Computed values

DFT (r2SCAN) gives Pb5I2F8 in #160 (remark: signs depend on the cell's orientation) a SHG coefficient d31 of 4.61 pm/V, a SHG coefficient d33 of -3.70 pm/V and a SHG coefficient d22 of -0.11 pm/V.
DFT (r2SCAN) predicts that RhAuGe2 in #166 has a small-sphere absorption in water over the 400–700 nm range of 11 μm²/μm³ and a small-sphere absorption in water over the 700–1350 nm range of 5.9 μm²/μm³.
DFT (r2SCAN) predicts that Y4GeO8 in #62 (at T = 600 K) has a wavenumber below which vibrational modes carry 50% of the heat current of 81 cm⁻¹ and a wavenumber below which vibrational modes carry 90% of the heat current of 266 cm⁻¹.
hybrid DFT (HSE06) predicts that CuNb3O8 in #14 has a calculated energy band gap of 1.78 eV. In experiments on it, the band gap is 1.3 eV (300 K).
hybrid DFT (HSE06) predicts that Ba2MgP2 in #36 has a calculated Eg^dir of 1.80 eV and a calculated band gap including spin-orbit coupling of 1.56 eV.
DFT (r2SCAN) gives YMgGaS4 in Imma a Pugh ratio (K/G) of 2.15, a longitudinal elastic wave velocity (vl) of 6.03 km s⁻¹, a S-wave velocity VS of 3.23 km s⁻¹, an average speed of sound of 3.61 km s⁻¹, a Debye temperature TD of 386 K and a minimum lattice thermal conductivity κ_min of 0.90 W/m·K.
DFT (r2SCAN) predicts that ordered Ta0.5Nb0.5C in #160 has an EFG tensor eigenvalue Vzz for Ta of -10.3 ×10²¹ V/m², a ηQ(Ta) of 0.00, an unsigned quadrupole coupling constant (QCC) of Ta of 791 MHz, a highest pure quadrupole resonance frequency of tantalum of 169 MHz, an EFG tensor eigenvalue Vzz for Nb of -4.80 ×10²¹ V/m² and a ηQ(Nb) of 0.00.
r2SCAN+rVV10 predicts that Ru5Ni in #187 (ε_[1-100] = +2.4%, uniaxial) has a mean density of states in a window of roughly ±0.2 eV centred on EF of 0.910 states/eV per atom, a strain energy per atom of 10.30 meV per atom and a uniaxial stress (tension positive) of 10.51 GPa.
DFT (r2SCAN) predicts that ZnTaO3F in #2 (at T = 300 K) has a 50% thermal conductivity accumulation frequency at 100 nm grain size of 69 cm⁻¹ and a 90% thermal conductivity accumulation frequency at 100 nm grain size of 375 cm⁻¹.
r2SCAN+rVV10 predicts that C32H36FeN4 in P-1 has an elastic stiffness C24 of -0.1 GPa, an elastic stiffness C25 of -2.6 GPa, an elastic stiffness C26 of 3.8 GPa, an elastic stiffness C34 of 1.6 GPa, an elastic stiffness C35 of -2.8 GPa and an elastic stiffness C36 of 4.2 GPa.
DFT-PBEsol predicts that ordered PdIn0.5Al0.5 in #123 has a minimum optical phonon frequency ω_min at the Γ point (imaginary modes negative) of 89.14 cm⁻¹, a ρab (phonon-limited, 300 K) of 8.760 μΩ·cm, a ρph(300 K) along c of 9.724 μΩ·cm, a dimensionless electron–phonon coupling λel-ph of 0.391 and a 300 K electron mean free path of 11.80 nm.
DFT (r2SCAN) gives PrGdCu2O2S2 in #99 an electron effective mass of 0.42 m₀.